Calculated properties

At the r2SCAN level, an orthorhombic HfAu3(021) slab (No. 59) (HfAu3 termination above HfAu3) shows a γ_surf of 1.2 J/m2.

According to r2SCAN, a beta′-Mg9Si5(11-22) slab has a γ_surf of 0.9 J/m2.

At the r2SCAN level, the (111) surface of Ti3SbN (Pm-3m) (remark: perhaps lowered by a distortion) shows a γ_surf of 1.4 J/m2.

At the HSE06 level, a tetragonal NbVO5(100) slab (No. 129) (6.8 Å slab) shows a γ_surf of 0.5 J/m2.

At the r²SCAN+rVV10 level, a trigonal Zn3SbTe2(01-14) slab (No. 156) shows a γ_surf of 0.5 J/m2.

According to r2SCAN, an orthorhombic Sc2Co3Ga5(100) slab (No. 72) has a γ_surf of 1.5 J/m2.

According to r2SCAN, a V2CAs MAX phase(10-10) slab has a γ_surf of 1.6 J/m2.

According to r2SCAN, a cubic Al27BiP26(110) slab (No. 216) has a γ_surf of 1.0 J/m2.

According to PBEsol, the (0001) surface of BaAu3Bi3 (P63/m) (12.0 Å film) has a γ_surf of 0.5 J/m2.

At the r2SCAN level, a tetragonal Ni5InP(101) slab (No. 123) (a half-occupied layer of Ni termination above Ni and Ni) shows a γ_surf of 1.9 J/m2.

In the lab, InAs (F-43m) shows a surface energy of 0.43 J/m² (single crystal, (110) face, indentation). At the r2SCAN level, a rock-salt indium arsenide(100) slab shows a γ_surf of 0.4 J/m2.

According to r2SCAN, a tetragonal Be2CO4(001) slab (No. 122) has a γ_surf of 1.0 J/m2.

According to r2SCAN, the (11-23) surface of TiVMoN3 (R3) has a γ_surf of 3.0 J/m2.

According to r²SCAN+rVV10, a tetragonal Na16Hg3Te8(100) slab (No. 139) has a γ_surf of 0.3 J/m2.

At the r²SCAN+rVV10 level, a cubic ordered Hg0.75Cd0.25Te(110) slab (No. 215) shows a γ_surf of 0.3 J/m2.

At the r²SCAN+rVV10 level, an orthorhombic Pd2Pt(015) slab (No. 71) shows a γ_surf of 2.1 J/m2.

According to r2SCAN, a triclinic Cr4Al11(10-1) slab (No. 2) (Al termination above Al and CrAl3) has a γ_surf of 1.4 J/m2.

At the r2SCAN level, the (10-13) surface of LiWN2 (P63/mmc) shows a γ_surf of 1.1 J/m2.

As measured, CdO (Fm-3m) has a mean surface energy of 0.5 J/m² (rough surface enthalpy from heat of dissolution of powder, heat of solution calorimetry). At the r²SCAN+rVV10 level, a hexagonal cadmium oxide(0001) slab (No. 194) (4.7 Å slab) shows a γ_surf of 0.8 J/m2.

At the r²SCAN+rVV10 level, a (010) slab of vendidaite (Al2(SO4)(OH)3Cl·6H2O) (2 H termination above 2 O) shows a γ_surf of 0.3 J/m2.

According to r2SCAN, an orthorhombic ErPd2Ge(100) slab (No. 62) has a γ_surf of 1.5 J/m2.

At the r2SCAN level, a monoclinic Mg5CdO6(131) slab (No. 12) (O termination above Mg5CdO4) shows a γ_surf of 1.0 J/m2.

According to r2SCAN, the (001) surface of MgHfAs2 (I41/amd) has a γ_surf of 0.6 J/m2.

According to HSE06, a trigonal RbCrVCl6(11-20) slab (No. 149) (9.3 Å slab) has a γ_surf of 0.3 J/m2.